DFT results

## VCr<sub>2</sub>Si<sub>6</sub> (space group No. 21)
DFT-r2SCAN results
unit-cell volume: 214.4 Å³
number of formula units Z: 2

## Cs<sub>2</sub>Fe<sub>2</sub>IBr<sub>5</sub> (space group No. 8)
DFT-PBEsol results
volume of the unit cell: 703.1 Å³
number of formula units Z: 2

## Ca6Zn2In (space group P-62m)
r²SCAN+rVV10 results
unit-cell volume (Z = 1): 277.3 Å³
volume per atom: 30.81 Å³

## Sr<sub>4</sub>MgTi<sub>3</sub>O<sub>10</sub> (space group No. 119)
DFT-PBEsol results
cell volume V: 467.5 Å³
number of atoms in the cell: 36

## MoPt<sub>6</sub>Pd (space group No. 123)
DFT-r2SCAN results
unit-cell volume: 121.4 Å³
number of atoms in the cell: 8
volume per atom: 15.18 Å³

## AuSbSe2 (space group C2/c)
r²SCAN+rVV10 results
volume of the conventional unit cell (Z = 8): 859.8 Å³

## O (space group P41212)
rVV10 results
remark: doubtful
unit cell volume: 141.0 Å³
number of atoms in the cell: 8

## Cu<sub>3</sub>MoO<sub>3</sub> (space group No. 25)
DFT-r2SCAN results
unit-cell volume: 971.0 Å³
number of atoms in the cell: 77
volume per atom: 12.61 Å³

## Li<sub>4</sub>ReO<sub>5</sub> (space group No. 87)
DFT-r2SCAN results
cell volume V (Z = 2): 172.6 Å³

## rock-salt LaTe (space group Fm-3m)
DFT-PBEsol results
conventional cell volume: 261.1 Å³
number of atoms in the cell: 8
volume per atom: 32.63 Å³

## Cu (space group Im-3m)
MEAM (force field) results
conventional cell volume (2 atoms): 23.17 Å³
volume per atom: 11.59 Å³

## PbLu2Te4 (space group P2/m)
r²SCAN+rVV10 results
conventional cell volume (Z = 1): 238.6 Å³

## Ge2HfSnO6 (space group P4/mmm)
r²SCAN+rVV10 results
cell volume V (Z = 1): 131.5 Å³

## ScNi3 (space group Pm-3m)
DFT (LDA) results
unit-cell volume (Z = 1): 46.83 Å³

## La<sub>2</sub>Ir<sub>9</sub>B<sub>6</sub> (space group No. 191)
DFT-r2SCAN results
unit cell volume: 240.9 Å³
number of atoms in the cell: 17

## LiTl<sub>2</sub>HgBr<sub>5</sub> (space group No. 36)
r²SCAN+rVV10 results
cell volume (Z = 4): 1070 Å³

## Ta<sub>5</sub>Mo<sub>2</sub> (space group No. 166)
r²SCAN+SOC results
unit cell volume (hexagonal axes, Z = 3): 361.9 Å³

## infinite-layer CaFeO<sub>2</sub> (space group No. 123)
DFT-PBEsol results
volume of the conventional unit cell: 45.28 Å³
number of formula units Z: 1

## CdPbS<sub>2</sub> (space group No. 115)
PET-OMAD-S (machine-learned potential) results
conventional cell volume (Z = 1): 117.8 Å³

## Pd7Sn3 (space group C2/m)
DFT-r2SCAN results
conventional cell volume (Z = 2): 330.4 Å³
volume per atom: 16.52 Å³

## LaNi<sub>5</sub>Ge<sub>2</sub> (space group No. 71)
DFT-r2SCAN results
volume of the conventional unit cell: 233.9 Å³
number of formula units Z: 2

## Co2HfSi2 (space group I4/mmm)
DFT (LDA) results
volume of the unit cell (Z = 2): 127.3 Å³

## Co<sub>2</sub>AgAl (space group No. 123)
DFT-PBEsol results
unit cell volume: 50.15 Å³
number of atoms in the cell: 4

## Hf<sub>3</sub>CN<sub>2</sub> (space group No. 164)
PET-OMAD-S (machine-learned potential) results
unit cell volume (6 atoms): 70.03 Å³
volume per atom: 11.67 Å³

## Sc<sub>4</sub>ZrPd<sub>5</sub> (space group No. 123)
DFT-PBEsol results
volume of the unit cell: 175.2 Å³
number of atoms in the cell: 10

## Ca4AsBr5 (space group C2/m)
r²SCAN+rVV10 results
unit cell volume: 610.4 Å³
number of formula units Z: 2

## Ba3SiTe3Se2 (space group Pccn)
SCAN results
unit-cell volume (36 atoms): 1276 Å³
volume per atom: 35.44 Å³

## Al<sub>2</sub>VO<sub>4</sub>(PO<sub>4</sub>) (space group No. 5)
DFT-r2SCAN results
unit cell volume (Z = 2): 387.6 Å³

## MgGeZn<sub>2</sub>O<sub>4</sub> (space group No. 6)
RPBE results
unit cell volume: 111.1 Å³
number of atoms in the cell: 8
volume per atom: 13.89 Å³

## indium monosulfide (space group No. 140)
DFT (LDA) results
conventional cell volume: 369.4 Å³
number of formula units Z: 8

## ZnMoO<sub>3</sub> (space group No. 161)
DFT-PBEsol results
volume of the unit cell (hexagonal axes, 30 atoms): 317.7 Å³
volume per atom: 10.59 Å³

## YInS3 (space group Cmc21)
HSE06+D3 results
unit cell volume: 496.0 Å³
number of formula units Z: 4